cubic double perovskite MoMnSr2O6
functional: HSE06
magnetic moment: 0.00 μB/atom

NaPt2Se3 [P63mc]
functional: HSE06
calculated band gap: 1.72 eV